r2SCAN predicts that BaAl(BO₃)F₂ (BABF) (space group No. 190) has a linear strain along a (%) per 1% increase in volume of 0.20 and a relative change in cell parameter c (%) for a relative volume change of 1% of 0.59. MACE-MPA-0+D3(BJ) (machine-learned potential) predicts that ZnAl₂S₄ (zinc thioaluminate) (space group No. 166) has a lowest zone-centre optic mode frequency (negative when imaginary) of 53.30 1/cm. r2SCAN gives a (10-11) slab of Sr-Cu-Ga compound SrCu₂Ga (space group No. 166) (outermost layer Cu, subsurface Sr) a work function φ of 3.32 eV. HSE06+BSE gives Ca₃WO₆ (tricalcium tungstate) (space group No. 14) (under uniaxial strain of +2.4% in the [100] direction) a binding energy E_bind of the lowest momentum-direct exciton of 1.284 eV, an optical gap (lowest bright exciton) of 4.026 eV, an optical absorption threshold at 10 per micron of 3.938 eV, a spectral reflectance at 589 nm of 13.38 % and a refractive index at a wavelength of 589 nm of 2.154. r2SCAN, harmonic gives the neodymium ruthenium boride NdRu₂B₂ (space group No. 70) a softest optical mode frequency at the Γ point (r2SCAN, negative for an unstable mode) of 70 1/cm, a highest Γ-point phonon frequency without LO-TO splitting (r2SCAN) of 751 1/cm, a lowest cell-doubling phonon frequency (r2SCAN, negative if imaginary) of 61 1/cm, a r²SCAN minimum phonon frequency (negative if imaginary, otherwise set to 0) of 0 1/cm, a highest phonon frequency calculated with r2SCAN of 751 1/cm and an average phonon frequency (r2SCAN) of 300 1/cm. r2SCAN gives Mn₄C₃N (space group No. 187) a calculated energy band gap of 0.00 eV. r2SCAN gives the Hf-Ti-In-Ga compound HfTiInGa (space group No. 99) a density of states within about 0.4 eV of the Fermi energy of 0.655 states/eV per atom. RS-DDH gives ordered Sr₀.₅Ca₀.₅O (space group No. 123) ((1,1) superlattice) a calculated energy band gap of 5.72 eV. HSE06 gives the lanthanum palladium silver germanide La₂Pd₃AgGe₄ (space group No. 21) a density of states within about 0.4 eV of the Fermi energy of 0.385 states/eV per atom. r2SCAN+U predicts that the cobalt chromium oxide Co₂Cr₃O₁₂ (space group No. 60) has a valence-band separation E_v1 − E_v2 within the VBM spin channel of 0.00 eV. r2SCAN with HSE06 band edges predicts that a Rb monovacancy (V_{Rb}) in RbTmP₄O₁₂ (space group No. 14) (Δμ at the growth limit of lowest defect ΔH_f) (remark: further charges may be stable) has a formation energy in the 0 charge state with the Fermi level at the valence band maximum of 1.25 eV and a formation energy in the -1 charge state with the Fermi level at the valence band maximum of 2.99 eV. r2SCAN predicts that the scandium aluminum germanide ScAlGe (space group No. 63) has an ε_1 at 633 nm of 3.0 and an absorptive part ε_2 of the complex permittivity for 633 nm light of 23. r2SCAN+rVV10 predicts that Ti₂SbTe₂ (space group No. 166) has a PDOS(E_F) of titanium 3d orbitals per eV per atom of Ti of 1.22, a PDOS(E_F) of antimony 5s orbitals per eV per atom of Sb of 0.012, a PDOS(E_F) of antimony 5p orbitals per eV per atom of Sb of 0.11, a PDOS(E_F) of tellurium 5s orbitals per eV per atom of Te of 0.010 and a PDOS(E_F) of tellurium 5p orbitals per eV per atom of Te of 0.19. r2SCAN gives IrGa on a CdTe (110) substrate an energy per unit interface area of 0.71 J/m^2. r2SCAN gives NaHCl₂ (space group No. 58) a mean atomic volume of 20.5 Å³ per atom. r2SCAN gives ordered AuIn₁.₅Ga₀.₅ (space group No. 115) a net magnetization of 0.00 μ_B/atom. r2SCAN gives K3Bi2(AsO4)3 (space group C2/c) a K 3p electron count per atom (filled states) of 6.0, a DOS-weighted average of E − E_VBM over occupied K 3p states of -11.40 eV, a Bi 6s electron count per atom (filled states) of 1.8, a DOS-weighted average of E − E_VBM over occupied Bi 6s states of -7.87 eV, a Bi 6p electron count per atom (filled states) of 1.2 and a DOS-weighted average of E − E_VBM over occupied Bi 6p states of -3.83 eV. r2SCAN predicts that the (011) surface of LiCu15InB15S32 (space group P1) has a γ_surf of 0.40 J/m^2. LDA gives CaI₂ (calcium iodide) (space group No. 164) a calculated energy band gap of 3.11 eV. In the lab, CaI2 (P-3m1) shows a band gap of 6.0 eV. r2SCAN gives BaNiCuGe2 (space group I-4m2) a mean Bader charge on barium atoms of 1.29 e, a mean Bader charge on nickel atoms of -0.25 e, a mean Bader charge on copper atoms of -0.15 e and a mean Bader charge on germanium atoms of -0.44 e. HSE06 with spin–orbit coupling gives n-type conduction in HfGe₂O₆ (space group No. 15) a 900 K Seebeck coefficient when doped to 1e+18 carriers per cubic centimeter of -565 uV/K, a 900 K Seebeck coefficient when doped to 1e+19 carriers per cubic centimeter of -368 uV/K, a 900 K Seebeck coefficient when doped to 1e+20 carriers per cubic centimeter of -184 uV/K and a 900 K Seebeck coefficient when doped to 1e+21 carriers per cubic centimeter of -63 uV/K. r2SCAN+rVV10 gives Tm₂Te₅O₁₃ (space group No. 2) an electron effective mass m* (in-plane) of 1.5 m_0, an electron effective mass m_n* (density of states) of 1.3 m_0, an effective density of states in the conduction band at 300 K of 3.6e+19 per cm³, an energy separation to the next conduction band of 0.19 eV, an effective mass of holes of 2.3 m_0 and an effective hole mass in the layer plane of 2.9 m_0. r2SCAN gives the Mg-Rh-In compound MgRh₂In (space group No. 123) an EFG V_zz (In) of 3.87 ×10²¹ V/m², an electric field gradient asymmetry η at the indium nucleus of 0.00, an absolute value of the nuclear quadrupole coupling constant of indium of 72.3 MHz and a highest In NQR frequency of 12.0 MHz. r2SCAN+rVV10 predicts that the potassium uranium neptunium sulfide K₂UNp₂S₆ (space group No. 12) has an energy above the convex hull of 41 meV per atom, a cohesive energy E_c of 5.17 eV atom⁻¹ and a mass per unit volume of 5.09 g/cm^3.